Calculated properties

Mn2Rh3Ga (Cmmm, No. 65) by r2SCAN -> E_f -0.59 eV atom⁻¹
Rb2(O2)F2 (P21/c, No. 14) by r2SCAN -> opposite-spin valence band edge below the VBM 0.00 eV, absolute difference between majority- and minority-spin CBM energies 4.29 eV
RbFe2S3 (Cmcm, No. 63) by HSE06 -> ion-clamped dielectric constant 5.16, optical index n 2.27, birefringence magnitude 0.638, reflectance in the transparent region below the gap 0.151, optical polarizability 20.2 Å³ per formula unit
C4H8N2O2Se (P-1, No. 2), pressure: 3 GPa by HISS (remark: doubtful) -> average electron effective mass 2.48 mₑ
PbBeSTe (I-4m2, No. 119) by HSE06 -> cell volume per atom 24.9 Å³ per atom
GaAl2VO6 (R3), at 600 K by r2SCAN+U -> 50% thermal conductivity accumulation frequency 101 cm^-1, 90% thermal conductivity accumulation frequency 332 cm^-1
LaMg2TaN4 (Pmn21, No. 31) by r2SCAN -> effective longitudinal optical phonon frequency 66 meV
ordered KIn0.75Al0.25P (Pm, No. 6), bands: hse06, direction: fastest, kelvin: 300, field: 100, length: 50 by ensemble Monte Carlo (on r2SCAN's valleys corrected by HSE06) (remark: with couplings borrowed from higher states) -> peak electron drift velocity 1.02 10⁷ cm/s, field strength at which the electron drift velocity rises to 90% of its maximum 92 kV/cm, electron drift velocity reduction from E_peak to 2E_peak 17 %, drift velocity of electrons in an electric field of 100 kV/cm 0.96 10⁷ cm/s, average carrier energy for electrons under a 100 kV/cm applied field 0.117 eV, mean electron velocity over the first 50 nm of travel (E = 100 kV/cm) 0.96 10⁷ cm/s
AgPb2Br5 (C2/c) by r2SCAN+rVV10 -> zz component of the Ag electric-field-gradient tensor in its principal axis system -2.39 ×10²¹ V/m², ηQ(Ag) 0.85, zz component of the Pb electric-field-gradient tensor in its principal axis system 7.83 ×10²¹ V/m², ηQ(Pb) 0.26
Nb3CoNi2Si3 (P3m1), -0.5% biaxial strain in the (0001) plane by PBEsol -> cell volume per atom 14.7 Å³ per atom
Y2ZrAs3 (I4/mmm, No. 139) by HISS -> theoretical band gap Eg 0.00 eV
P4/nmm PbClF(001) on P4/nmm LaSF(001) by r2SCAN+rVV10 -> interface separation energy 0.887 J m-2, shortest interfacial contact distance 2.98 Å, potential step due to the interface dipole 0.119 eV
a-SiSe (atomic ratio Si:Se = 15:85) by r2SCAN+rVV10 (remark: a learned potential made the glass; its conductivities tend to be high) -> Cahill-Watson-Pohl minimum thermal conductivity at T = 300 K 0.23 W/m·K, Cahill-Pohl lower limit to the thermal conductivity at high T 0.23 W/m·K, speed of sound (longitudinal) 2.01 km/s, vT 1.07 km/s
Zr6CoZn2 (P-62m, No. 189) by r2SCAN -> ratio of absorption cross-section to particle volume for a small sphere suspended in water at wavelengths of 400 to 700 nm 14 μm²/μm³, ratio of absorption cross-section to particle volume for a small sphere suspended in water at wavelengths of 700 to 1350 nm 5.0 μm²/μm³
PrBi2O4I (P4/mmm, No. 123), n-type carriers by r2SCAN+SOC -> peak thermoelectric power factor per relaxation time at 300 K 2.4 ×10¹⁰ W/(m K² s), peak thermoelectric power factor per relaxation time at 600 K 6.2 ×10¹⁰ W/(m K² s), peak thermoelectric power factor per relaxation time at 900 K 9.9 ×10¹⁰ W/(m K² s)
La3PbC (Pm-3m, No. 221) by PBEsol+SOC -> λe-ph 0.73, percentage of the electron-phonon coupling constant λ from the three lowest branches 23 %, superconducting transition temperature 3.8 K, anisotropic superconducting transition temperature 14 K, McMillan Tc 4.5 K, superconducting transition temperature from the Allen–Dynes formula 4.7 K
MnTi3O8 (P63mc, No. 186) by r2SCAN+U -> dE_g/dP 18.3 meV/GPa, theoretical change in band gap per unit volumetric strain -2.67 eV, theoretical V(∂Eg^dir/∂V) -4.06 eV, fractional change in magnetic moment per fractional change in volume 0.67, bulk modulus under hydrostatic loading 145 GPa
Ca2PtCuAl4 (Amm2) by r2SCAN -> zz component of the Cu electric-field-gradient tensor in its principal axis system -1.32 ×10²¹ V/m², size of the Cu NMR quadrupolar coupling CQ 7.05 MHz, Cu NQR frequency ν_NQR (highest line) 3.55 MHz
CaZr(AsO4)2 (C2/m, No. 12) by r2SCAN -> bulk modulus B0 60 GPa
CoNi3 (Pmm2) by r2SCAN -> optical reflectivity R at 450 nm 68 %, optical reflectivity R at 550 nm 71 %, optical reflectivity R at 633 nm 71 %, optical reflectivity R at 650 nm 71 %
TiRh2Al8 (Immm, No. 71) by r2SCAN -> free-carrier plasma energy without interband screening 3.22 eV, minimum Drude plasma frequency over polarization directions 2.13 eV, lowest plasmon frequency 17.53 eV, solar absorptance αs (opaque) 47 %, visible light transmittance of a 10 nm film 23 %, spectral width of the indefinite-permittivity range 0.00 eV
orthorhombic beryllium silicon nitride, C replacing N, site 4a: 0.08 0.62 0.37 by r2SCAN with HSE06 band edges -> (1+/0) CTL above the VBM 0.83 eV, (1+/0) CTL below the CBM 5.67 eV, (0/1-) CTL above the VBM 2.23 eV, (0/1-) CTL below the CBM 4.27 eV
NiCuSn2 (P-3m1, No. 164) by r2SCAN -> bulk modulus B0 107 GPa
Cu3FeRh4O9 (P-6m2) by r2SCAN+U (remark: the magnetic order is undecided) -> largest atomic magnetic moment 3.71 Bohr magnetons, saturation magnetic polarisation Js 0.10 T